Simulation summary

crystal; symmetry; system; method; remark; result
Ba8Bi4OF2; I4/mmm, no. 139; free holes; r2SCAN + spin-orbit coupling; The undoped crystal's own electrons and holes change the coefficient by 10 μV/K or more up to 10¹⁹ per cm³ at 300 K, up to 10¹⁹ at 600 K and up to 10²⁰ at 900 K, and the second set's often at heavier doping and lower temperature too. Those values hang on the gap, and on giving electrons and holes the same relaxation time. r2SCAN usually makes a gap too narrow. HSE06 gives these bands a gap of 0.38 eV; "S (300 K, doping 1e+18 cm⁻³) 82 uV/K; S (300 K, doping 1e+19 cm⁻³) 127 uV/K; S (300 K, doping 1e+20 cm⁻³) 52 uV/K"
CaPtSi3; I4mm, no. 107; conduction electrons; r2SCAN + spin-orbit coupling; The undoped crystal's own electrons and holes change the coefficient by 10 μV/K or more up to 10²¹ per cm³ at 300 K, up to 10²¹ at 600 K and up to 10²¹ at 900 K, and the second set's often at heavier doping and lower temperature too. Those values hang on the overlap, and on giving electrons and holes the same relaxation time; "S (300 K, doping 1e+18 cm⁻³) -1 uV/K; S (300 K, doping 1e+19 cm⁻³) -1 uV/K; S (300 K, doping 1e+20 cm⁻³) -1 uV/K; S (300 K, doping 1e+21 cm⁻³) -1 uV/K"
Sr3Hf2TiO9; P-3m1; electrons; HSE06 + spin-orbit coupling; -; "S (300 K, doping 1e+18 cm⁻³) -563 uV/K; S (300 K, doping 1e+19 cm⁻³) -367 uV/K; S (300 K, doping 1e+20 cm⁻³) -188 uV/K; S (300 K, doping 1e+21 cm⁻³) -76 uV/K"
ZrPdGe; Pnma, no. 62; free holes; HSE06 + spin-orbit coupling; -; "S (300 K, doping 1e+18 cm⁻³) -16 uV/K; S (300 K, doping 1e+19 cm⁻³) -14 uV/K; S (300 K, doping 1e+20 cm⁻³) 4 uV/K; S (300 K, doping 1e+21 cm⁻³) 40 uV/K"
Sr3Ti2O5F4; I4/mmm, no. 139; conduction electrons; HSE06 + spin-orbit coupling; -; "S (300 K, doping 1e+18 cm⁻³) -491 uV/K; S (300 K, doping 1e+19 cm⁻³) -294 uV/K; S (300 K, doping 1e+20 cm⁻³) -117 uV/K; S (300 K, doping 1e+21 cm⁻³) -71 uV/K"
BaSn2O3; Imma, no. 74; free holes; r2SCAN + spin-orbit coupling; The undoped crystal's own electrons and holes change the coefficient by 10 μV/K or more up to 10¹⁸ per cm³ at 900 K, and the second set's often at heavier doping and lower temperature too. Those values hang on the gap, and on giving electrons and holes the same relaxation time. r2SCAN usually makes a gap too narrow. HSE06 gives these bands a gap of 1.28 eV; "S (300 K, doping 1e+18 cm⁻³) 479 uV/K; S (300 K, doping 1e+19 cm⁻³) 285 uV/K; S (300 K, doping 1e+20 cm⁻³) 125 uV/K; S (300 K, doping 1e+21 cm⁻³) 26 uV/K"